Simulation summary

BN (boron nitride) (P6_3/mmc); DD-r2SCANH; DD-r2SCANH minimum direct gap minus fundamental gap 0.75 eV
NaCuHf2Se5 (Cmcm); DD-r2SCANH with spin-orbit coupling; DD-r2SCANH minimum direct gap minus fundamental gap 0.05 eV